First-principles data

- PbSiTe3 (P-31m): r²SCAN+rVV10+SOC unit-cell volume 323.2 Å³, number of formula units Z 2
- CsMgPO4 (Pnma): DFT (r2SCAN) unit-cell volume 479.9 Å³, number of atoms in the cell 28
- Rb3AcTa2O8 (P-3m1): DFT (r2SCAN) unit-cell volume 289.2 Å³, number of formula units Z 1
- HgZn3S3Te (R3m): DFT (PBEsol) unit-cell volume (hexagonal axes) 542.0 Å³, number of formula units Z 3
- TiGeO3 (R3m): r²SCAN+rVV10 unit-cell volume (hexagonal axes) 181.1 Å³, number of formula units Z 3, volume per atom 12.07 Å³
- CaAg3Zn2 (Cmcm): DFT (r2SCAN) unit-cell volume (24 atoms) 475.7 Å³, volume per atom 19.82 Å³
- ScBN2 (P-6m2): rev-vdW-DF2 unit-cell volume (Z = 3) 122.3 Å³
- TiNb2Fe2Pd (I4mm): HSEsol unit-cell volume (24 atoms) 333.5 Å³
- Na3Ca3Sb2Bi (P-62m): DFT (PBEsol) unit-cell volume (Z = 1) 258.4 Å³
- Sr3OS2 (P-3m1): DFT (PBEsol) unit-cell volume 137.8 Å³, number of formula units Z 1
- Mn2FeCl6 (P-31m): r²SCAN+U unit-cell volume (Z = 1) 214.2 Å³
- GeIrF6 (R-3): DFT (r2SCAN) unit-cell volume (hexagonal axes) 307.8 Å³, number of atoms in the cell 24
- LiFe6Ge4 (R-3m): DFT (r2SCAN) unit-cell volume (hexagonal axes, Z = 3) 433.6 Å³, volume per atom 13.14 Å³
- TiAlP2 (P-4m2): SevenNet-l3i5 (machine-learned potential) unit-cell volume 86.60 Å³, number of formula units Z 1
- MnNi6Mg (P-6m2): DFT (PBEsol) unit-cell volume 89.54 Å³, number of formula units Z 1
- Sc6Co2Sn (Immm): DFT (r2SCAN) unit-cell volume 726.8 Å³, number of atoms in the cell 36, volume per atom 20.19 Å³
- Sn3S4Se2 (Cm): HSE06+D3(BJ) unit-cell volume (18 atoms) 408.9 Å³
- Sr2HfSnO6 (P4/mmm): DFT (PBE) unit-cell volume 141.0 Å³, number of formula units Z 1
- Sc2Co2Zn (Immm): r²SCAN+rVV10 unit-cell volume 152.7 Å³, number of formula units Z 2
- CuAu-type NiPt: DFT (PBE) unit-cell volume (2 atoms) 26.77 Å³, volume per atom 13.39 Å³
- B4 ZnO: PET-OMAD-S (machine-learned potential) unit-cell volume 47.24 Å³, number of atoms in the cell 4
- NbTi3O8 (P2/m): vdW-DF-cx unit-cell volume 129.1 Å³, number of atoms in the cell 12
- Pt3S2Se4 (P3m1): optB88-vdW unit-cell volume 190.7 Å³, number of formula units Z 1, volume per atom 21.19 Å³
- Ra2SnCl6 (P31m): r²SCAN+rVV10 unit-cell volume (Z = 1) 262.4 Å³